Simulation summary

Compound & Symmetry & Functional & States at the Fermi level [per eV per atom] \\
\hline
Ag2Au2In & C2/m & r2SCAN meta-GGA & 0.26 \\
Ca2LaAl6 & P6/mmm & r2SCAN meta-GGA & 0.46 \\
Ca2RhIrGe4 & Amm2 & r2SCAN meta-GGA & 0.40 \\
Pt2SnSb & P-6m2 & r2SCAN meta-GGA & 0.36 \\
Ti8PdZn3 & P4/mmm & r2SCAN meta-GGA & 0.78 \\
Zr3Zn5 & Cmcm & r2SCAN meta-GGA & 0.61 \\
Y3RhIr2ZnIn2 & Amm2 & r2SCAN meta-GGA & 0.66 \\
Co2Ir & Cmcm & r2SCAN meta-GGA & 0.86 \\